DFT results

When SrTiIr in No. 129 is calculated with r2SCAN meta-GGA, the wavelength (dip in reflectance) is 540 nm and the reflectance (dip in reflectance) is 37 %.

We ran r2SCAN meta-GGA on a statistically disordered mixed crystal of Al2.5Ir1.5C3 in No. 166 (remark: The cell didn't keep the structure that is given, since its atoms lie 0.32 Å (rms) from their sites, so its values are those of a distorted form) and found that its mean lengths of the given structures bonds (Al–C) is 2.06 Å and its mean lengths of the given structures bonds (Ir–C) is 2.16 Å.